Computed values

Crystal & Symmetry & System & Method & Result \\
\hline
hexagonal Ta$_4$AuC$_2$As & P$\bar{6}$m2 & - & rev-vdW-DF2 & electronic DOS in a window of about ±0.4 eV centered on the Fermi energy 0.369 states/eV per atom \\
orthorhombic FeB$_4$O$_7$ & Cmcm & substitutional aluminum on the iron site (Al$_\text{Fe}$), 1 in 4 & PBEsol & electronic DOS in a window of about ±0.4 eV centered on the Fermi energy 0.184 states/eV per atom; spin polarisation near the Fermi level -99.99 %; net spin magnetization integrated over the cell 11 μ_B; largest atomic spin magnetic moment 3.178 μ_B \\
trigonal Ti$_6$O & P$\bar{3}$1c & +3.6% biaxial strain in the (10-10) plane, other dimensions held & PBEsol & electronic DOS in a window of about ±0.4 eV centered on the Fermi energy 0.938 states/eV per atom; strain energy per atom 33.89 meV/atom; average of the two in-plane principal stresses (tension taken as positive) 9.793 GPa \\
L12 CrPd$_3$ & - & - & r²SCAN+rVV10 & electronic DOS in a window of about ±0.4 eV centered on the Fermi energy 1.081 states/eV per atom; largest atomic spin magnetic moment 3.534 μ_B \\